Q: What does GGA-PBEsol give for tetragonal Zr₅IrGa₂ (I4/mmm)?
A: The volume of the conventional unit cell is 297.4 Å³ and the number of formula units Z is 2.

Task: estimate the SevenNet-0 (machine-learned potential) result for orthorhombic NbZr₃C₂Ge₂ (Cmm2).
Answer: cell volume V (16 atoms) 324.9 Å³

Q: What does r2SCAN+U give for cubic DyCu₃Mn₄O₁₂ (Im-3)?
A: The unit-cell volume is 382.0 Å³, the number of formula units Z is 2 and the volume per atom is 9.550 Å³.

Q: What does LDA give for hexagonal Si₂CGe (P-6m2)?
A: The cell volume (4 atoms) is 76.93 Å³ and the volume per atom is 19.23 Å³.

Q: What does rVV10 give for monoclinic C₂H₆Zn (P2₁/c)?
A: The unit cell volume is 346.5 Å³, the number of atoms in the cell is 36 and the volume per atom is 9.625 Å³.

Task: estimate the PET-OMAD-S (machine-learned potential) result for orthorhombic PbYAgS₂Se (Cmcm).
Answer: cell volume V 552.1 Å³ and number of formula units Z 4

Task: estimate the r²SCAN result for orthorhombic Cr₃Al (Immm).
Answer: cell volume V 106.5 Å³, number of atoms in the cell 8 and volume per atom 13.31 Å³

Task: estimate the HSE12s result for tetragonal Ti₂Pt₂SnSi (P-4m2).
Answer: volume of the unit cell 107.6 Å³ and number of formula units Z 1

Task: estimate the r²SCAN result for tetragonal BaIr₂Sb₂ (I4/mmm).
Answer: conventional cell volume (10 atoms) 250.1 Å³ and volume per atom 25.01 Å³

Task: estimate the GGA-PBEsol result for rhombohedral Rb₂Pd₃Tl₄ (R-3m).
Answer: unit cell volume (hexagonal axes, Z = 3) 703.1 Å³ and volume per atom 26.04 Å³

Q: What does r2SCANh give for Ag2HgHfSTe3 (Cm)?
A: The unit-cell volume (16 atoms) is 499.5 Å³.

Q: What does GGA-PBE give for ZrN (P63/mmc)?
A: The unit-cell volume is 50.15 Å³, the number of formula units Z is 2 and the volume per atom is 12.54 Å³.

Task: estimate the r²SCAN result for orthorhombic YZrO₂N (Pna2₁).
Answer: unit cell volume 261.4 Å³ and number of atoms in the cell 20

Q: What does GGA-PBE give for ThCr2Si2-type LaCo₂P₂?
A: The volume of the conventional unit cell (10 atoms) is 159.9 Å³.

Task: estimate the r²SCAN result for monoclinic In₂Ga₂PNAs₂ (Pm).
Answer: cell volume V (Z = 1) 171.3 Å³

Q: What does PET-OMAD-S (machine-learned potential) give for cubic ordered CdTe₀.₇₅Se₀.₂₅ (P-43m)?
A: The cell volume V (8 atoms) is 261.4 Å³.